Simulation summary

formula; symmetry; method; result
CsRb2BN2; I4/mmm; r2SCAN+rVV10; "unit-cell volume 272.5 Å³; number of formula units Z 2"
SrCa2SSe2; Immm; r²SCAN; "volume of the conventional unit cell 319.5 Å³; number of atoms in the cell 12"
VMo3As; P4/nmm; r²SCAN; "unit cell volume 154.5 Å³; number of atoms in the cell 10"
LiI; Fm-3m; GGA-PBEsol; "volume of the conventional unit cell (8 atoms) 205.6 Å³; volume per atom 25.70 Å³"
Ti6ZnTe2; P-62m; PET-MAD-S 1.6 (machine-learned potential); "unit cell volume 161.2 Å³; number of atoms in the cell 9"
PtMoSe2Te2; P3m1; PBE+D3(BJ); "unit cell volume 133.4 Å³; number of formula units Z 1; volume per atom 22.23 Å³"
wurtzite CdS; P63mc; BLYP; volume of the unit cell (4 atoms) 110.9 Å³
RbAg2F3; Immm; PET-MAD-S 1.6 (machine-learned potential); "volume of the unit cell 205.8 Å³; number of formula units Z 2"
Sr6Sn5N2; Pmmn; r²SCAN; "conventional cell volume 773.8 Å³; number of atoms in the cell 26; volume per atom 29.76 Å³"
K3NaCr2O8; C2/c; r²SCAN; "cell volume 878.1 Å³; number of atoms in the cell 56; volume per atom 15.68 Å³"
Ba2SrPbS4; P2/m; SCAN; "cell volume V 240.2 Å³; number of formula units Z 1; volume per atom 30.03 Å³"
Zr2TiS2Se4; P3m1; rVV10; "volume of the conventional unit cell 215.0 Å³; number of formula units Z 1"
Ce2TeF4; R-3m; r2SCAN+U; "unit cell volume (hexagonal axes, 21 atoms) 370.9 Å³; volume per atom 17.66 Å³"
CoIrPAs; Pmm2; GGA-PBEsol; conventional cell volume (8 atoms) 112.3 Å³
Na14LiCuSi16O16N16; P1; r²SCAN; "volume of the unit cell 732.2 Å³; number of formula units Z 1; volume per atom 11.44 Å³"
BaNiP2; Pmma; r²SCAN; "unit cell volume (8 atoms) 191.8 Å³; volume per atom 23.97 Å³"
Li2AgBiI6; R3; r2SCAN+rVV10; "cell volume (hexagonal axes) 1008 Å³; number of atoms in the cell 30; volume per atom 33.59 Å³"
LiTiCl3; Fddd; r2SCAN+U+rVV10; "unit cell volume 1654 Å³; number of atoms in the cell 80"
FeTaO2Se2; P2/m; GGA-PBEsol; "unit cell volume 93.88 Å³; number of formula units Z 1"
LiErSe2; R-3m; r²SCAN; "unit cell volume (hexagonal axes, 12 atoms) 271.7 Å³; volume per atom 22.64 Å³"
KPmSe2; R-3m; r2SCAN+rVV10; "cell volume (hexagonal axes) 360.2 Å³; number of atoms in the cell 12; volume per atom 30.02 Å³"
MgMnTe2; R3m; r2SCAN+rVV10; "unit cell volume (hexagonal axes) 386.4 Å³; number of formula units Z 3"
FeIrO5; P-1; r2SCAN+U; "unit-cell volume (Z = 2) 158.8 Å³; volume per atom 11.34 Å³"
Mg2FeRuB2; F222; r²SCAN; "unit cell volume 597.1 Å³; number of formula units Z 8; volume per atom 12.44 Å³"